Cd3In (Pm-3m, #221) | WC | cell volume (4 atoms) 88.28 Å³
1T-zirconium(IV) selenide (P-3m1, #164) | r2SCAN+D4 | cell volume (Z = 1) 78.18 Å³ | volume per atom 26.06 Å³
BrClTi (P4/nmm, #129) | DFT (LDA) | cell volume 120.9 Å³ | number of atoms in the cell 6
CuGeO4Sn2 (Cm, #8) | rev-vdW-DF2 | cell volume (16 atoms) 239.6 Å³
caesium silver bismuth bromide double perovskite | vdW-DF2 | cell volume 1552 Å³ | number of atoms in the cell 40
MoNiRu (P-6m2, #187) | SCAN+rVV10 | cell volume 39.66 Å³ | number of atoms in the cell 3
Ge2O8PaY (I-4m2, #119) | DFT (r2SCAN) | cell volume 316.3 Å³ | number of formula units Z 2
erbium hafnate (Er2Hf2O7) (Fd-3m, #227) | DFT (r2SCAN) | cell volume 1120 Å³ | number of atoms in the cell 88
gray elemental selenium | DFT (PBE) (remark: doubtful) | cell volume (3 atoms) 86.81 Å³
AgSbCl (P-3m1) | r2SCAN+rVV10 | cell volume (Z = 2) 169.9 Å³
B3Co6GeHf3Si2 (Fmm2, #42) | HISS | cell volume (60 atoms) 687.4 Å³ | volume per atom 11.46 Å³
Cd2SeTe (P3m1, #156) | Stillinger-Weber (force field) | cell volume 122.9 Å³ | number of formula units Z 1
AgCuGeMgTe4 (I-4, #82) | DFT (r2SCAN) | cell volume 482.2 Å³ | number of atoms in the cell 16
lanthanum yttriate (LaYO3) (C2/m, #12) | MACE-MPA-0+D3(BJ) (machine-learned potential) | cell volume 297.0 Å³ | number of formula units Z 4 | volume per atom 14.85 Å³
CaFeO6Sc2 (R-3, #148) | DFT (r2SCAN) | cell volume (hexagonal axes, Z = 3) 352.8 Å³
Ba2CoCuN (P4/mmm, #123) | DFT (PBEsol) | cell volume (5 atoms) 109.8 Å³ | volume per atom 21.97 Å³